{"compound": "TiHfSSe3", "space_group": "P3m1", "method": "r2SCAN+rVV10", "conventional cell volume [Å³]": 138.0, "number of formula units Z": 1, "volume per atom [Å³]": 23.00}
{"compound": "hexagonal Co2PBi", "space_group": "P-6m2, hexagonal", "method": "PET-OMat-S (machine-learned potential)", "conventional cell volume [Å³]": 62.38, "number of atoms in the cell": 4}
{"compound": "cubic LaOs4As12", "space_group": "Im-3, cubic", "method": "DFT (r2SCAN)", "conventional cell volume (34 atoms) [Å³]": 630.7, "volume per atom [Å³]": 18.55}
{"compound": "monoclinic Nb2Mo3O14", "space_group": "Cm, monoclinic", "method": "DFT (r2SCAN)", "conventional cell volume [Å³]": 534.7, "number of formula units Z": 2}
{"compound": "CaBi2ZrO6", "space_group": "P-6m2", "method": "SevenNet-l3i5 (machine-learned potential)", "conventional cell volume [Å³]": 162.3, "number of formula units Z": 1}
{"compound": "rhombohedral MnZrO3", "space_group": "R-3, rhombohedral", "method": "SevenNet-0 (machine-learned potential)", "conventional cell volume (hexagonal axes) [Å³]": 384.2, "number of atoms in the cell": 30}
{"compound": "rhombohedral KYSTe", "space_group": "R3m, rhombohedral", "method": "HISS", "conventional cell volume (hexagonal axes, 12 atoms) [Å³]": 363.8}
{"compound": "rhombohedral NiAg", "space_group": "R-3m, rhombohedral", "method": "EAM (force field)", "conventional cell volume (hexagonal axes) [Å³]": 87.31, "number of formula units Z": 3}
{"compound": "tetragonal Hf5TaFeIn", "space_group": "P4mm, tetragonal", "method": "DFT (r2SCAN)", "conventional cell volume (Z = 1) [Å³]": 161.0}
{"compound": "monoclinic C3H9ClSn", "space_group": "P2_1/m, monoclinic", "method": "HSE06+D3", "conventional cell volume [Å³]": 339.2, "number of atoms in the cell": 28}
{"compound": "NbCu", "space_group": "P4/nmm", "method": "r2SCAN+rVV10", "conventional cell volume [Å³]": 60.12, "number of atoms in the cell": 4, "volume per atom [Å³]": 15.03}
{"compound": "orthorhombic Au2GeS3", "space_group": "Fdd2, orthorhombic", "method": "DFT-PBEsol", "conventional cell volume (Z = 16) [Å³]": 2059, "volume per atom [Å³]": 21.45}
{"compound": "TaRuIrRh", "space_group": "Pmmm", "method": "LAK", "conventional cell volume (4 atoms) [Å³]": 60.45}
{"compound": "CuAu-ordered Ga2AsSb", "space_group": "P-4m2", "method": "PET-MAD-S 1.6 (machine-learned potential)", "conventional cell volume [Å³]": 103.1, "number of atoms in the cell": 4}
{"compound": "MgZnSnSe4", "space_group": "Ama2", "method": "PET-OMAD-S+D3(BJ) (machine-learned potential)", "conventional cell volume [Å³]": 695.9, "number of formula units Z": 4, "volume per atom [Å³]": 24.85}
{"compound": "trigonal La2SF4", "space_group": "P-3m1, trigonal", "method": "hybrid DFT (HSE06)", "conventional cell volume [Å³]": 154.1, "number of atoms in the cell": 7}